Computed values

At the PET-MAD-S 1.6 (machine-learned potential) level, AsCd2Cl (P3m1) shows a cell volume V (4 atoms) of 117.5 Å³.

At the PET-OMat-S+D3(BJ) (machine-learned potential) level, B2O9S2 (C2) shows a cell volume V (Z = 2) of 284.1 Å³.

According to r2SCAN, RbAg3Te2 (C2/m) has a cell volume V (Z = 4) of 697.0 Å³.

At the MACE-MPA-0 (machine-learned potential) level, InSc3O6 (Cm) shows a cell volume V of 253.8 Å³, a number of formula units Z of 2 and a volume per atom of 12.69 Å³.